First-principles data

In$_4$Sr (space group I4/mmm), dilute Sn solute / r²SCAN (remark: it replaces In) / dissolution enthalpy under solute-saturated conditions 0.30 eV / change in volume on solute incorporation 5.7 Å³ per solute atom